When Al$_4$BAs$_5$ [#160] is calculated with GGA-PBEsol, the volume of the conventional unit cell (hexagonal axes, Z = 3) is 630.9 Å³ and the volume per atom is 21.03 Å³. We ran r2SCAN+D3(BJ)-ATM+SOC on 2H-SnS$_2$ and found that its volume of the conventional unit cell (3 atoms) is 69.70 Å³. We ran HSE on RbCsH$_2$Cl$_4$ [#97] and found that its volume of the conventional unit cell is 469.3 Å³ and its number of atoms in the cell is 16. We ran r²SCAN on double perovskite RhZnLa$_2$O$_6$ and found that its volume of the conventional unit cell (Z = 2) is 249.1 Å³. When MgRb$_2$ICl$_3$ [#71] is calculated with LDA, the volume of the conventional unit cell (Z = 2) is 446.9 Å³. When NbV$_5$P$_6$O$_{24}$ [#1] is calculated with r2SCAN+U, the volume of the conventional unit cell (Z = 1) is 445.0 Å³. We ran GGA-PBEsol on Y$_2$O [#141] and found that its volume of the conventional unit cell (12 atoms) is 232.7 Å³. We ran LDA on Al$_3$Nb$_4$ [#191] and found that its volume of the conventional unit cell is 113.0 Å³, its number of atoms in the cell is 7 and its volume per atom is 16.14 Å³.